DFT results

DFT (LDA) predicts that cubic BaKP [F4̄3m] has a Poisson's ratio (Hill) of 0.309, a longitudinal acoustic velocity (polycrystalline average) of 3.703 km/s, a S-wave velocity of the polycrystalline material of 1.948 km/s and a θD from elastic constants of 199.5 K.

DFT-PBEsol gives cubic CHf₂Ir₆ [Fm3̄m] a Poisson's ratio (Hill) of 0.281, a longitudinal acoustic velocity (polycrystalline average) of 5.142 km/s, a S-wave velocity of the polycrystalline material of 2.836 km/s and a θD from elastic constants of 388.3 K.

DFT-r2SCAN predicts that orthorhombic Ag₂CuMg [Pmm2] has a Poisson's ratio (Hill) of 0.383, a longitudinal acoustic velocity (polycrystalline average) of 3.937 km/s, a S-wave velocity of the polycrystalline material of 1.715 km/s and a θD from elastic constants of 228.1 K.

DFT-PBEsol gives cubic Al₄As₃Bi [P4̄3m] a Poisson's ratio (Hill) of 0.271, a longitudinal acoustic velocity (polycrystalline average) of 4.901 km/s, a S-wave velocity of the polycrystalline material of 2.745 km/s and a θD from elastic constants of 311.3 K.